{"formula": "Ga2AlN3", "sg": "Imm2", "case": "electrons", "xc": "HSE06 with spin–orbit coupling", "thermopower at 300 K for a doping level of 1e+18 cm⁻³ [uV/K]": -311, "thermopower at 300 K for a doping level of 1e+19 cm⁻³ [uV/K]": -133, "thermopower at 300 K for a doping level of 1e+20 cm⁻³ [uV/K]": -35}
{"formula": "LaY3O6", "sg": "Ia-3", "case": "holes", "xc": "HSE06 with spin–orbit coupling", "thermopower at 300 K for a doping level of 1e+18 cm⁻³ [uV/K]": 710, "thermopower at 300 K for a doping level of 1e+19 cm⁻³ [uV/K]": 512, "thermopower at 300 K for a doping level of 1e+20 cm⁻³ [uV/K]": 314, "thermopower at 300 K for a doping level of 1e+21 cm⁻³ [uV/K]": 126}
{"formula": "Rb2SiAs2", "sg": "Ibam", "case": "electrons", "xc": "HSE06 with spin–orbit coupling", "thermopower at 300 K for a doping level of 1e+18 cm⁻³ [uV/K]": -533, "thermopower at 300 K for a doping level of 1e+19 cm⁻³ [uV/K]": -337, "thermopower at 300 K for a doping level of 1e+20 cm⁻³ [uV/K]": -158, "thermopower at 300 K for a doping level of 1e+21 cm⁻³ [uV/K]": -74}
{"formula": "orthorhombic Sr2ScGaO5", "case": "holes", "xc": "HSE06 with spin–orbit coupling", "thermopower at 300 K for a doping level of 1e+18 cm⁻³ [uV/K]": 612, "thermopower at 300 K for a doping level of 1e+19 cm⁻³ [uV/K]": 415, "thermopower at 300 K for a doping level of 1e+20 cm⁻³ [uV/K]": 224, "thermopower at 300 K for a doping level of 1e+21 cm⁻³ [uV/K]": 74}
{"formula": "Ba2MgS3", "sg": "Pnma", "case": "electrons", "xc": "HSE06 with spin–orbit coupling", "thermopower at 300 K for a doping level of 1e+18 cm⁻³ [uV/K]": -401, "thermopower at 300 K for a doping level of 1e+19 cm⁻³ [uV/K]": -210, "thermopower at 300 K for a doping level of 1e+20 cm⁻³ [uV/K]": -65}
{"formula": "Ag2Mo2O7", "sg": "P-1", "case": "electrons", "xc": "HSE06 with spin–orbit coupling", "thermopower at 300 K for a doping level of 1e+18 cm⁻³ [uV/K]": -672, "thermopower at 300 K for a doping level of 1e+19 cm⁻³ [uV/K]": -474, "thermopower at 300 K for a doping level of 1e+20 cm⁻³ [uV/K]": -278, "thermopower at 300 K for a doping level of 1e+21 cm⁻³ [uV/K]": -108}
{"formula": "Ag2GeO3", "sg": "Cmc2_1", "case": "holes", "xc": "r2SCAN with spin–orbit coupling", "remark": "The undoped crystal's own electrons and holes change the coefficient by 10 μV/K or more up to 10¹⁸ per cm³ at 300 K, up to 10²⁰ at 600 K and up to 10²⁰ at 900 K, and the second set's often at heavier doping and lower temperature too. Those values, of which some even have their sign reversed, hang on the gap, and on giving electrons and holes the same relaxation time. r2SCAN usually makes a gap too narrow. HSE06 gives these bands a gap of 1.18 eV", "thermopower at 300 K for a doping level of 1e+18 cm⁻³ [uV/K]": 207, "thermopower at 300 K for a doping level of 1e+19 cm⁻³ [uV/K]": 421, "thermopower at 300 K for a doping level of 1e+20 cm⁻³ [uV/K]": 239, "thermopower at 300 K for a doping level of 1e+21 cm⁻³ [uV/K]": 105}
{"formula": "Ba5Sb2OSe", "sg": "P4/mmm", "case": "electrons", "xc": "r2SCAN with spin–orbit coupling", "remark": "The undoped crystal's own electrons and holes change the coefficient by 10 μV/K or more up to 10¹⁸ per cm³ at 900 K, and the second set's often at heavier doping and lower temperature too. Those values hang on the gap, and on giving electrons and holes the same relaxation time. r2SCAN usually makes a gap too narrow", "thermopower at 300 K for a doping level of 1e+18 cm⁻³ [uV/K]": -350, "thermopower at 300 K for a doping level of 1e+19 cm⁻³ [uV/K]": -167, "thermopower at 300 K for a doping level of 1e+20 cm⁻³ [uV/K]": -48, "thermopower at 300 K for a doping level of 1e+21 cm⁻³ [uV/K]": -45}